Simulation summary

* MgHgTe$_{2}$ [I$\bar{4}$2d], Te-on-Hg antisite defect: r2SCAN+rVV10 with HSE06 band edges (remark: further charges may be stable) emission width at 300 K (electron capture at charge +1) 0.37 eV
* BaSr$_{2}$As$_{2}$ [P$\bar{3}$m1], As vacancy: r2SCAN+rVV10 with HSE06 band edges (remark: further charges may be stable) emission width at 300 K (electron capture at charge +2) 0.28 eV
* Ga$_{2}$TeS$_{2}$ [Cc], Te-on-Ga antisite defect, on the 4a site, fractional coordinates 0, 0.07, 0: r2SCAN+rVV10 with HSE06 band edges emission width at 300 K (electron capture at charge 0) 0.36 eV
* BaCu$_{2}$O$_{2}$ [I4$_{1}$/amd], O vacancy: r2SCAN with HSE06 band edges (remark: further charges may be stable) emission width at 300 K (electron capture at charge +1) 0.36 eV
* monoclinic arsenic triselenide, Se-on-As antisite defect, 4e Wyckoff site, (x, y, z) = (0.37, 0.2, 0.76): DD-RSH-CAM emission width at 300 K (hole capture at charge -1) 0.37 eV
* zirconium molybdate (ZrMo$_{2}$O$_{8}$) [C2/m], Co replacing Zr: r2SCAN+rVV10 with HSE06 band edges (remark: further charges may be stable) emission width at 300 K (hole capture at charge -2) 0.55 eV
* CaMg3(CO3)4 [R32], Li on Mg's site: r2SCAN with HSE06 band edges emission width at 300 K (electron capture at charge 0) 0.88 eV
* chalcopyrite zinc silicon phosphide [I$\bar{4}$2d], Si-on-Zn antisite defect: r2SCAN with HSE06 band edges emission width at 300 K (hole capture at charge +1) 0.31 eV